DFT results

Crystal, Symmetry, System, Method, Remark, Result
CaO8Sr2V2, "R-3m, rhombohedral", -, DFT-r2SCAN, -, "3d-projected electron count per V site in the occupied bands 3.0; vanadium 3d band centre (filled states only, valence band top at zero) -2.82 eV; 2p-projected electron count per O site in the occupied bands 5.0; oxygen 2p band centre (filled states only, valence band top at zero) -1.72 eV"
RbS2Y, "R-3m, rhombohedral", Y on the Rb site, r²SCAN+rVV10 with HSE06 band edges, further charges may be stable, "spectral width of the emission at T = 300 K (h⁺ capture, initial q = +1) 0.38 eV"
defect chalcopyrite zinc thiogallate, -, -, DFT-r2SCAN, -, ΔHf -0.9 eV per atom
Ca4H6BrCl, C2/m, -3% uniaxial strain along [010], DFT-HSE06, -, calculated minimum direct band gap 2.845 eV; E_strained − E_unstrained 3.078 meV per atom; longitudinal stress in uniaxial tension (+) or compression (−) -2.103 GPa